Simulation summary

We ran r2SCAN+D3(BJ)-ATM on the Sc5GeS4(100) surface in I4/m (8.2 Å film) and found that its density of states within about 0.2 eV of the Fermi level is 0.438 states/eV per atom.